r2SCAN gives Ba3LaTi2O9 [P-3m1, No. 164] a formation energy relative to the convex hull of 94 meV atom⁻¹, an E_coh per atom of 6.20 eV atom⁻¹, a density of states at the Fermi level of 0.35 per eV per atom, a band-structure Sommerfeld coefficient γ_band of 12.3 mJ/(mol K²) and a ρ of 5.79 g cm⁻³. r2SCAN gives ordered Hf0.25Zr0.75 [Pmm2, No. 25] a formation energy relative to the convex hull of 35 meV atom⁻¹, an E_coh per atom of 5.85 eV atom⁻¹, a density of states at the Fermi level of 0.71 per eV per atom, a band-structure Sommerfeld coefficient γ_band of 1.67 mJ/(mol K²), a ρ of 8.09 g cm⁻³ and a formation enthalpy with spin-orbit coupling of 0.011 eV atom⁻¹. r2SCAN gives Ca2Au3Bi [P6/mmm] a formation energy relative to the convex hull of 99 meV atom⁻¹, an E_coh per atom of 3.47 eV atom⁻¹, a density of states at the Fermi level of 0.47 per eV per atom, a band-structure Sommerfeld coefficient γ_band of 6.66 mJ/(mol K²), a ρ of 10.11 g cm⁻³ and a formation enthalpy with spin-orbit coupling of -0.677 eV atom⁻¹. r2SCAN gives ScAu4Zn6 [P-6m2] a formation energy relative to the convex hull of 71 meV atom⁻¹, an E_coh per atom of 2.71 eV atom⁻¹, a density of states at the Fermi level of 0.38 per eV per atom, a band-structure Sommerfeld coefficient γ_band of 9.8 mJ/(mol K²), a ρ of 10.76 g cm⁻³ and a formation enthalpy with spin-orbit coupling of -0.315 eV atom⁻¹. r2SCAN gives Ti2VMo6 [C2/m, No. 12] a formation energy relative to the convex hull of 28 meV atom⁻¹, an E_coh per atom of 5.43 eV atom⁻¹, a density of states at the Fermi level of 0.76 per eV per atom, a band-structure Sommerfeld coefficient γ_band of 16.20 mJ/(mol K²) and a ρ of 8.67 g cm⁻³. r2SCAN gives CaPt5Si3 [Cmcm, No. 63] a formation energy relative to the convex hull of 81 meV atom⁻¹, an E_coh per atom of 5.79 eV atom⁻¹, a density of states at the Fermi level of 0.32 per eV per atom, a band-structure Sommerfeld coefficient γ_band of 6.84 mJ/(mol K²), a ρ of 11.84 g cm⁻³ and a formation enthalpy with spin-orbit coupling of -0.821 eV atom⁻¹. r2SCAN predicts that La3Mn4Sn4 [Immm, No. 71] has a formation energy relative to the convex hull of 0.0 meV atom⁻¹, an E_coh per atom of 3.99 eV atom⁻¹, a density of states at the Fermi level of 0.49 per eV per atom, a band-structure Sommerfeld coefficient γ_band of 12.6 mJ/(mol K²), a ρ of 6.76 g cm⁻³ and a formation enthalpy with spin-orbit coupling of -0.562 eV atom⁻¹. r2SCAN gives Sr2PdAu3Ge4 [P-4m2, No. 115] a formation energy relative to the convex hull of 12 meV atom⁻¹, an E_coh per atom of 3.91 eV atom⁻¹, a density of states at the Fermi level of 0.45 per eV per atom, a band-structure Sommerfeld coefficient γ_band of 10.7 mJ/(mol K²), a ρ of 9.15 g cm⁻³ and a formation enthalpy with spin-orbit coupling of -0.574 eV atom⁻¹.